First-principles data

compound & space group & method & result \\
\hline
wurtzite InAs & P6$_{3}$mc & PBEsol & volume of the conventional unit cell 113.0 Å³; number of formula units Z 2 \\
ScRh$_{2}$In & P4/mmm & r²SCAN & cell volume V (Z = 1) 65.20 Å³ \\
Heusler NbRu$_{2}$Ga & Fm-3m & AM05+SOC & cell volume V 229.0 Å³; number of formula units Z 4 \\
BaZrSnO$_{5}$ & Cm & r²SCAN & unit cell volume 718.1 Å³; number of formula units Z 6; volume per atom 14.96 Å³ \\
Ca$_{2}$YSbO$_{6}$ & R3 & r²SCAN & conventional cell volume (hexagonal axes, Z = 3) 403.8 Å³; volume per atom 13.46 Å³ \\
PdAuCuSn$_{4}$ & P2/m & PET-MAD-S 1.6 (machine-learned potential) & unit cell volume 304.6 Å³; number of atoms in the cell 14; volume per atom 21.76 Å³ \\
Sc$_{2}$Si$_{3}$Ge & Pm & r²SCAN & volume of the unit cell 103.5 Å³; number of formula units Z 1 \\
TiNi$_{2}$Si$_{2}$ & I4/mmm & N12 & volume of the unit cell (10 atoms) 125.7 Å³ \\
Cs3Cu2F7 & I4/mmm & r²SCAN & cell volume (Z = 2) 412.6 Å³ \\
Li$_{8}$NiSb$_{3}$ & P6$_{3}$/mcm & PBE & unit cell volume 421.0 Å³; number of atoms in the cell 24 \\
LaSn2TaO6 & C2/m & MACE-MPA-0 (machine-learned potential) & unit-cell volume (Z = 2) 317.9 Å³ \\
half-Heusler MgCuSb & - & r2SCAN+rVV10 & cell volume 234.1 Å³; number of atoms in the cell 12 \\
MnFeCo$_{2}$Si$_{6}$ & Immm & r²SCAN & cell volume 234.4 Å³; number of formula units Z 2; volume per atom 11.72 Å³ \\
ScBS$_{3}$ & R-3c & PBEsol & unit-cell volume (hexagonal axes, Z = 6) 562.0 Å³; volume per atom 18.73 Å³ \\
Hf$_{3}$Pd$_{3}$Bi$_{2}$Sb & P-6 & PBEsol & volume of the unit cell 179.8 Å³; number of formula units Z 1; volume per atom 19.97 Å³ \\
MgCd$_{5}$Se$_{4}$Te$_{2}$ & P31m & PET-OMat-S+D3(BJ) (machine-learned potential) & volume of the unit cell (12 atoms) 361.1 Å³ \\